When ZrGeTe4(010) [Cmc21] with an AlP(110) [F-43m] overlayer, fit 2 is calculated with r2SCAN+rVV10, the work of separation is 0.190 J/m², the shortest distance across is 2.55 Å and the interface dipole is 0.156 eV.
When CaO(100) [Fm-3m] with a BaSnO3(100) [Pm-3m] overlayer is calculated with r2SCAN+rVV10, the work of separation is 1.45 J/m², the shortest distance across is 2.09 Å and the interface dipole is 1.24 eV.